Simulation summary

Si–C glass (60 at.% Si and 40 at.% C, 2.417 g/cc) was studied in r²SCAN+rVV10 (remark: a learned potential made the glass), where its harmonic heat capacity at 100 K equals 0.209 J/g·K, its harmonic heat capacity at 150 K equals 0.387 J/g·K, its harmonic heat capacity at 200 K equals 0.540 J/g·K, its harmonic heat capacity at 250 K equals 0.664 J/g·K, its harmonic heat capacity at 300 K equals 0.760 J/g·K and its harmonic heat capacity at 400 K equals 0.891 J/g·K. Within r²SCAN+rVV10, an amorphous solid of 5.0% Ga, 20.0% Ge, 75.0% Se by atoms (remark: a learned potential made the glass) is found to have a harmonic heat capacity at 100 K of 0.219 J/g·K, a harmonic heat capacity at 150 K of 0.264 J/g·K, a harmonic heat capacity at 200 K of 0.286 J/g·K, a harmonic heat capacity at 250 K of 0.298 J/g·K, a harmonic heat capacity at 300 K of 0.305 J/g·K and a harmonic heat capacity at 400 K of 0.313 J/g·K. Within r²SCAN+rVV10, Al0.54Hf0.46OxNy glass (N/(N+O) = 0.44) (remark: a learned potential made the glass) is found to have a harmonic heat capacity at 500 K of 0.440 J/g·K and a harmonic heat capacity at 600 K of 0.460 J/g·K. S5Sb38Se57 glass was studied in r²SCAN+rVV10 (remark: a learned potential made the glass), where its harmonic heat capacity at 100 K equals 0.204 J/g·K, its harmonic heat capacity at 150 K equals 0.234 J/g·K, its harmonic heat capacity at 200 K equals 0.248 J/g·K, its harmonic heat capacity at 250 K equals 0.255 J/g·K, its harmonic heat capacity at 300 K equals 0.259 J/g·K and its harmonic heat capacity at 400 K equals 0.263 J/g·K. Within r²SCAN, non-crystalline B15Co65Zr20 (remark: a learned potential made the glass) is found to have a harmonic heat capacity at 100 K of 0.219 J/g·K, a harmonic heat capacity at 150 K of 0.295 J/g·K, a harmonic heat capacity at 200 K of 0.337 J/g·K, a harmonic heat capacity at 250 K of 0.363 J/g·K, a harmonic heat capacity at 300 K of 0.380 J/g·K and a harmonic heat capacity at 400 K of 0.399 J/g·K. non-crystalline B22Co66Ti12 was studied in r²SCAN (remark: a learned potential made the glass), where its harmonic heat capacity at 500 K equals 0.497 J/g·K and its harmonic heat capacity at 600 K equals 0.506 J/g·K. Within r²SCAN+rVV10, In11Te89 glass (remark: a learned potential made the glass) is found to have a harmonic heat capacity at 100 K of 0.169 J/g·K, a harmonic heat capacity at 150 K of 0.184 J/g·K, a harmonic heat capacity at 200 K of 0.189 J/g·K, a harmonic heat capacity at 250 K of 0.192 J/g·K, a harmonic heat capacity at 300 K of 0.194 J/g·K and a harmonic heat capacity at 400 K of 0.196 J/g·K. amorphous Fe80B15Cr5 was studied in r²SCAN (remark: a learned potential made the glass), where its harmonic heat capacity at 100 K equals 0.238 J/g·K, its harmonic heat capacity at 150 K equals 0.335 J/g·K, its harmonic heat capacity at 200 K equals 0.392 J/g·K, its harmonic heat capacity at 250 K equals 0.426 J/g·K, its harmonic heat capacity at 300 K equals 0.448 J/g·K and its harmonic heat capacity at 400 K equals 0.473 J/g·K. amorphous Si85Mg15 oxide was studied in r²SCAN+rVV10 (remark: a learned potential made the glass), where its harmonic heat capacity at 500 K equals 0.984 J/g·K and its harmonic heat capacity at 600 K equals 1.05 J/g·K. SnO2-Ga2O3-WO3 glass (17.6 mol% Ga2O3 and 14.1 mol% WO3, balance SnO2) was studied in r²SCAN+rVV10 (remark: a learned potential made the glass), where its harmonic heat capacity at 100 K equals 0.159 J/g·K, its harmonic heat capacity at 150 K equals 0.239 J/g·K, its harmonic heat capacity at 200 K equals 0.301 J/g·K, its harmonic heat capacity at 250 K equals 0.348 J/g·K, its harmonic heat capacity at 300 K equals 0.383 J/g·K and its harmonic heat capacity at 400 K equals 0.430 J/g·K. Within r²SCAN+rVV10, As41Ge29Te30 glass (remark: a learned potential made the glass) is found to have a harmonic heat capacity at 100 K of 0.199 J/g·K, a harmonic heat capacity at 150 K of 0.235 J/g·K, a harmonic heat capacity at 200 K of 0.251 J/g·K, a harmonic heat capacity at 250 K of 0.260 J/g·K, a harmonic heat capacity at 300 K of 0.265 J/g·K and a harmonic heat capacity at 400 K of 0.270 J/g·K. Al2O3-TiO2-ZrO2-HfO2 glass (29.2 mol% ZrO2, 22.2 mol% HfO2 and 17 mol% Al2O3, balance TiO2) was studied in r²SCAN+rVV10 (remark: a learned potential made the glass), where its harmonic heat capacity at 100 K equals 0.169 J/g·K, its harmonic heat capacity at 150 K equals 0.273 J/g·K, its harmonic heat capacity at 200 K equals 0.359 J/g·K, its harmonic heat capacity at 250 K equals 0.425 J/g·K, its harmonic heat capacity at 300 K equals 0.475 J/g·K and its harmonic heat capacity at 400 K equals 0.540 J/g·K. Within r²SCAN+rVV10, amorphous Hf82Al18 oxide (remark: a learned potential made the glass) is found to have a harmonic heat capacity at 100 K of 0.119 J/g·K, a harmonic heat capacity at 150 K of 0.180 J/g·K, a harmonic heat capacity at 200 K of 0.229 J/g·K, a harmonic heat capacity at 250 K of 0.267 J/g·K, a harmonic heat capacity at 300 K of 0.295 J/g·K and a harmonic heat capacity at 400 K of 0.331 J/g·K. Within r²SCAN+rVV10, amorphous Sb41Te31Se28 (remark: a learned potential made the glass) is found to have a harmonic heat capacity at 100 K of 0.183 J/g·K, a harmonic heat capacity at 150 K of 0.203 J/g·K, a harmonic heat capacity at 200 K of 0.211 J/g·K, a harmonic heat capacity at 250 K of 0.216 J/g·K, a harmonic heat capacity at 300 K of 0.218 J/g·K and a harmonic heat capacity at 400 K of 0.220 J/g·K. Si0.62B0.27Ba0.11OxNy glass (N/(N+O) = 0.19) was studied in r²SCAN+rVV10 (remark: a learned potential made the glass), where its harmonic heat capacity at 500 K equals 0.829 J/g·K and its harmonic heat capacity at 600 K equals 0.886 J/g·K. Sn0.77Zn0.13W0.1O1.97 glass was studied in r²SCAN+rVV10 (remark: a learned potential made the glass), where its harmonic heat capacity at 500 K equals 0.439 J/g·K and its harmonic heat capacity at 600 K equals 0.454 J/g·K. In2O3-SnO2-Al2O3 glass (38.8 mol% In2O3 and 16.3 mol% Al2O3, balance SnO2) was studied in r²SCAN+rVV10 (remark: a learned potential made the glass), where its harmonic heat capacity at 100 K equals 0.165 J/g·K, its harmonic heat capacity at 150 K equals 0.248 J/g·K, its harmonic heat capacity at 200 K equals 0.314 J/g·K, its harmonic heat capacity at 250 K equals 0.363 J/g·K, its harmonic heat capacity at 300 K equals 0.400 J/g·K and its harmonic heat capacity at 400 K equals 0.447 J/g·K. C0.57Si0.22H0.21 glass (2.175 g/cc) was studied in r²SCAN+rVV10 (remark: a learned potential made the glass), where its harmonic heat capacity at 500 K equals 1.23 J/g·K and its harmonic heat capacity at 600 K equals 1.35 J/g·K. ZrO2-Ta2O5-TiO2 glass (22 mol% TiO2 and 15.6 mol% Ta2O5, balance ZrO2) was studied in r²SCAN+rVV10 (remark: a learned potential made the glass), where its harmonic heat capacity at 500 K equals 0.491 J/g·K and its harmonic heat capacity at 600 K equals 0.509 J/g·K. Si0.47C0.53 glass (2.406 g/cc) was studied in r²SCAN+rVV10 (remark: a learned potential made the glass; the glass is under strong stress), where its harmonic heat capacity at 100 K equals 0.183 J/g·K, its harmonic heat capacity at 150 K equals 0.364 J/g·K, its harmonic heat capacity at 200 K equals 0.531 J/g·K, its harmonic heat capacity at 250 K equals 0.671 J/g·K, its harmonic heat capacity at 300 K equals 0.783 J/g·K and its harmonic heat capacity at 400 K equals 0.939 J/g·K. Within r²SCAN, non-crystalline B28Ni50W22 (remark: a learned potential made the glass) is found to have a harmonic heat capacity at 100 K of 0.153 J/g·K, a harmonic heat capacity at 150 K of 0.211 J/g·K, a harmonic heat capacity at 200 K of 0.248 J/g·K, a harmonic heat capacity at 250 K of 0.272 J/g·K, a harmonic heat capacity at 300 K of 0.289 J/g·K and a harmonic heat capacity at 400 K of 0.309 J/g·K. amorphous Si68Zn32 oxide was studied in r²SCAN+rVV10 (remark: a learned potential made the glass), where its harmonic heat capacity at 500 K equals 0.811 J/g·K and its harmonic heat capacity at 600 K equals 0.857 J/g·K. Zr0.89Hf0.11O2 glass was studied in r²SCAN+rVV10 (remark: a learned potential made the glass), where its harmonic heat capacity at 500 K equals 0.505 J/g·K and its harmonic heat capacity at 600 K equals 0.521 J/g·K. Within r²SCAN, non-crystalline Co71Nb12P17 (remark: a learned potential made the glass) is found to have a harmonic heat capacity at 500 K of 0.413 J/g·K and a harmonic heat capacity at 600 K of 0.417 J/g·K. Within r²SCAN+rVV10, PbO-Bi2O3-WO3 glass (24.2 mol% Bi2O3 and 18.6 mol% WO3, balance PbO) (remark: a learned potential made the glass) is found to have a harmonic heat capacity at 500 K of 0.252 J/g·K and a harmonic heat capacity at 600 K of 0.258 J/g·K. Within r²SCAN+rVV10, amorphous Al50Y38Zr12 oxide (remark: a learned potential made the glass) is found to have a harmonic heat capacity at 500 K of 0.669 J/g·K and a harmonic heat capacity at 600 K of 0.696 J/g·K. ZrO2-Ta2O5-HfO2-SiO2 glass (22.7 mol% Ta2O5, 16 mol% HfO2 and 8.6 mol% SiO2, balance ZrO2) was studied in r²SCAN+rVV10 (remark: a learned potential made the glass), where its harmonic heat capacity at 500 K equals 0.419 J/g·K and its harmonic heat capacity at 600 K equals 0.435 J/g·K. Within r²SCAN+rVV10, Hf0.6Si0.4OxNy glass (N/(N+O) = 0.5) (remark: a learned potential made the glass) is found to have a harmonic heat capacity at 100 K of 0.121 J/g·K, a harmonic heat capacity at 150 K of 0.182 J/g·K, a harmonic heat capacity at 200 K of 0.234 J/g·K, a harmonic heat capacity at 250 K of 0.275 J/g·K, a harmonic heat capacity at 300 K of 0.309 J/g·K and a harmonic heat capacity at 400 K of 0.355 J/g·K. Within r²SCAN+rVV10, amorphous Sn52In38Si10 oxide (remark: a learned potential made the glass) is found to have a harmonic heat capacity at 100 K of 0.163 J/g·K, a harmonic heat capacity at 150 K of 0.241 J/g·K, a harmonic heat capacity at 200 K of 0.302 J/g·K, a harmonic heat capacity at 250 K of 0.348 J/g·K, a harmonic heat capacity at 300 K of 0.382 J/g·K and a harmonic heat capacity at 400 K of 0.427 J/g·K. non-crystalline B5Co60P20Zr15 was studied in r²SCAN (remark: a learned potential made the glass), where its harmonic heat capacity at 100 K equals 0.218 J/g·K, its harmonic heat capacity at 150 K equals 0.301 J/g·K, its harmonic heat capacity at 200 K equals 0.349 J/g·K, its harmonic heat capacity at 250 K equals 0.378 J/g·K, its harmonic heat capacity at 300 K equals 0.397 J/g·K and its harmonic heat capacity at 400 K equals 0.417 J/g·K. Within r²SCAN+rVV10, Hf0.77La0.18Si0.05O1.91 glass (remark: a learned potential made the glass) is found to have a harmonic heat capacity at 500 K of 0.335 J/g·K and a harmonic heat capacity at 600 K of 0.346 J/g·K. Within r²SCAN+rVV10, Ga17Se55Te28 glass (remark: a learned potential made the glass) is found to have a harmonic heat capacity at 500 K of 0.270 J/g·K and a harmonic heat capacity at 600 K of 0.271 J/g·K.